GaAlMgO4 (Cmc2_1, no. 36); r²SCAN+rVV10; MgAl2O4–MgGa2O4 mixing energy (Cmcm endmembers as reference): 5.977 meV atom⁻¹